{"compound": "monoclinic O2 Te1", "space_group": "C2", "method": "r2SCAN", "powder SHG coefficient [pm/V]": 5.77, "maximum second-order NLO coefficient d for co-polarized fundamental and SH waves [pm/V]": 7.69, "Miller δ [pm/V]": 0.135}
{"compound": "orthorhombic ordered Mg₀.₅Zn₀.₅F₂", "space_group": "Pnc2", "method": "r2SCAN", "powder SHG coefficient [pm/V]": 0.07, "maximum second-order NLO coefficient d for co-polarized fundamental and SH waves [pm/V]": 0.10, "Miller δ [pm/V]": 0.039}
{"compound": "monoclinic B6 F2 O11 Sr3", "space_group": "P2₁", "method": "r2SCAN", "powder SHG coefficient [pm/V]": 0.76, "maximum second-order NLO coefficient d for co-polarized fundamental and SH waves [pm/V]": 1.11, "Miller δ [pm/V]": 0.172}
{"compound": "orthorhombic Hg2 Mg1 S3", "space_group": "Imm2", "method": "r2SCAN", "powder SHG coefficient [pm/V]": 29.7, "maximum second-order NLO coefficient d for co-polarized fundamental and SH waves [pm/V]": 40.8, "Miller δ [pm/V]": 0.176}
{"compound": "orthorhombic B1 Cu1 Se2", "space_group": "Pna2₁", "method": "r2SCAN", "powder SHG coefficient [pm/V]": 7.31, "maximum second-order NLO coefficient d for co-polarized fundamental and SH waves [pm/V]": 15.7, "Miller δ [pm/V]": 0.016}
{"compound": "trigonal Ag1 Ba1 F6 Ga1", "space_group": "P312", "method": "r2SCAN", "powder SHG coefficient [pm/V]": 0.08, "maximum second-order NLO coefficient d for co-polarized fundamental and SH waves [pm/V]": 0.11, "Miller δ [pm/V]": 0.041}
{"compound": "chalcopyrite BeSiN₂", "space_group": "I4̄2d", "method": "r2SCAN", "powder SHG coefficient [pm/V]": 1.31, "maximum second-order NLO coefficient d for co-polarized fundamental and SH waves [pm/V]": 1.80, "Miller δ [pm/V]": 0.037}
{"compound": "monoclinic S2 Se1", "space_group": "C2", "method": "r2SCAN", "powder SHG coefficient [pm/V]": 46.3, "maximum second-order NLO coefficient d for co-polarized fundamental and SH waves [pm/V]": 95.6, "Miller δ [pm/V]": 0.274}
{"compound": "orthorhombic B1 O2 Se1 Y1", "space_group": "Cmc2₁", "method": "r2SCAN", "powder SHG coefficient [pm/V]": 0.87, "maximum second-order NLO coefficient d for co-polarized fundamental and SH waves [pm/V]": 1.03, "Miller δ [pm/V]": 0.034}
{"compound": "Li3NbO4", "space_group": "Pmn21", "method": "r2SCAN", "powder SHG coefficient [pm/V]": 1.01, "maximum second-order NLO coefficient d for co-polarized fundamental and SH waves [pm/V]": 1.17, "Miller δ [pm/V]": 0.114}
{"compound": "21R-SiC", "method": "r2SCAN", "powder SHG coefficient [pm/V]": 6.15, "maximum second-order NLO coefficient d for co-polarized fundamental and SH waves [pm/V]": 10.9, "Miller δ [pm/V]": 0.035}
{"compound": "rhombohedral Cd1 In4 P4 Se1", "space_group": "R3m", "method": "r2SCAN", "powder SHG coefficient [pm/V]": 66.2, "maximum second-order NLO coefficient d for co-polarized fundamental and SH waves [pm/V]": 90.9, "Miller δ [pm/V]": 0.124}